{"compound": "Ca₂MnIr₃Ge₄", "space_group": "P4̄m2, tetragonal", "method": "r²SCAN", "incompressibility [GPa]": 124}
{"compound": "BOS", "space_group": "P1, triclinic", "method": "r2SCAN+rVV10", "density of states effective mass for electrons [m0]": 5.5, "effective density of states in the conduction band at 300 K [cm^-3]": 3.3e+20, "energy separation between the two lowest conduction bands [eV]": 2.61, "mh* [m0]": 0.86, "density of states effective mass of holes [m0]": 0.93, "NV (300 K) [cm^-3]": 2.2e+19}
{"compound": "MgZnSe₂", "space_group": "R3m, rhombohedral", "system": "antisite Se on the Zn sublattice, in the growth that favours it most", "method": "r2SCAN+rVV10 with HSE06 band edges", "formation energy at the VBM for charge state +2 [eV]": 0.70, "formation energy at the VBM for charge state +1 [eV]": 0.98, "formation energy at the VBM for charge state 0 [eV]": 1.79, "formation energy at the VBM for charge state -1 [eV]": 3.69, "formation energy at the VBM for charge state -2 [eV]": 5.86}
{"compound": "Ca₂LuReO₆", "space_group": "P2₁/c, monoclinic", "method": "r²SCAN", "number of electrons in occupied 5d states per Lu atom": 1.3, "occupied Lu 5d band center relative to the valence band maximum [eV]": -5.00, "number of electrons in occupied 4f states per Lu atom": 14, "occupied Lu 4f band center relative to the valence band maximum [eV]": -3.67, "number of electrons in occupied 5d states per Re atom": 4.3, "occupied Re 5d band center relative to the valence band maximum [eV]": -4.90}
{"compound": "TiNb₂MoO₆", "space_group": "R3, rhombohedral", "method": "MACE-MPA-0 (machine-learned potential)", "remark": "doubtful: it relaxed to a cell whose proportions differ from the given one's by over 8%", "min. optical phonon freq. at Γ (imag. as negative) [cm⁻¹]": 75.19}
{"compound": "film of AlF₃ (011̄2) on Zr₃GeO₈ (001)", "method": "r2SCAN+rVV10 with HSE06 band edges", "VBO (AlF₃ − Zr₃GeO₈) [eV]": -1.97, "CBO (AlF₃ − Zr₃GeO₈) [eV]": 3.06}
{"compound": "ScVO4", "space_group": "P21/c", "method": "r²SCAN", "hull distance [meV/atom]": 136, "atomisation energy per atom [eV per atom]": 6.35, "density [g cm⁻³]": 4.11, "experiment": "ScVO4 (I41/amd): density = 3600 kg/m³, or 3.6 g/cm³"}
{"compound": "bilayer with BiOBr on top of GeBi₂Te₄", "method": "r2SCAN+rVV10 with HSE06 band edges", "remark": "this method failed a lab check: barrier for holes", "VBO (GeBi₂Te₄ − BiOBr) [eV]": 2.58}